Calculated properties

We ran r2SCAN meta-GGA on Ti2Rh (space group I4/mcm, no. 140) and found that its unit cell volume is 198.2 Å³, its number of formula units Z is 4 and its volume per atom is 16.52 Å³.

We ran r2SCAN meta-GGA on SmAgUO5 (space group P2_1/c, no. 14) and found that its unit cell volume (Z = 4) is 480.3 Å³.

When Ca5La2C (space group R-3m, no. 166) is calculated with DFT (PBE), the unit cell volume (hexagonal axes) is 871.0 Å³ and the number of formula units Z is 3.

We ran r2SCAN0 on Ba16YZr7O32 (space group P4/mmm, no. 123) and found that its volume of the unit cell is 945.8 Å³, its number of atoms in the cell is 56 and its volume per atom is 16.89 Å³.

When Cd3S2Te (space group Imm2) is calculated with Stillinger-Weber (force field), the unit cell volume is 331.0 Å³, the number of formula units Z is 2 and the volume per atom is 27.58 Å³.

We ran SevenNet-0 (machine-learned potential) on Ca5Au4Cd (space group P4/mmm, no. 123) and found that its conventional cell volume is 252.2 Å³ and its number of formula units Z is 1.

We ran r2SCAN meta-GGA on Mg4SiGeO8 (space group F-43m) and found that its conventional cell volume is 541.4 Å³, its number of formula units Z is 4 and its volume per atom is 9.667 Å³.

When UWB4 (space group Cmmm, no. 65) is calculated with SevenNet-l3i5 (machine-learned potential), the cell volume V is 252.4 Å³ and the number of formula units Z is 4.

We ran MACE-MPA-0 (machine-learned potential) on ZrAlN (space group P31m, no. 157) and found that its cell volume V (9 atoms) is 120.3 Å³ and its volume per atom is 13.37 Å³.

We ran r2SCAN+rVV10 on LiRaAs (space group P6_3/mmc, no. 194) and found that its conventional cell volume is 173.8 Å³ and its number of atoms in the cell is 6.

We ran DFT (PBEsol) on AgPS (space group Pnma, no. 62) and found that its unit cell volume is 240.9 Å³ and its number of atoms in the cell is 12.

When InYSn2 (space group P4/mmm, no. 123) is calculated with vdW-DF, the volume of the unit cell (4 atoms) is 110.9 Å³ and the volume per atom is 27.73 Å³.

We ran optB88-vdW on SrCaPt2Ge2Si4 (space group Amm2, no. 38) and found that its conventional cell volume is 386.3 Å³ and its number of atoms in the cell is 20.

When YCd2In (space group P4/mmm, no. 123) is calculated with r2SCAN meta-GGA, the unit cell volume (Z = 1) is 95.20 Å³ and the volume per atom is 23.80 Å³.

When Ag (space group Fm-3m) is calculated with SCAN, the unit-cell volume is 67.81 Å³, the number of atoms in the cell is 4 and the volume per atom is 16.95 Å³.

When InGaO3 (space group R3c, no. 161) is calculated with r2SCAN meta-GGA, the cell volume (hexagonal axes) is 329.7 Å³ and the number of formula units Z is 6.